First-principles data

DFT (r2SCAN) predicts that Al6P3AsSb2 (space group P3m1) (+1% uniaxial strain along [0001]) has a lattice constant a of 4.037 Å, a cell length c of 20.26 Å, a theoretical density of 3.328 g/cm^3, a mean NN distance of 2.457 Å, a minimum first-shell distance around Sb of 2.576 Å and a longest Sb–neighbour distance in the first coordination sphere of 2.681 Å. r2SCAN+D3(BJ) gives Hf3TaS2Te5Se (space group Pm) (+1.5% biaxial strain in the (010) plane) a lattice constant a of 9.263 Å, a b of 3.745 Å, a cell length c of 9.691 Å, a theoretical density of 7.398 g/cm^3, a mean NN distance of 2.673 Å and a minimum first-shell distance around Ta of 2.592 Å.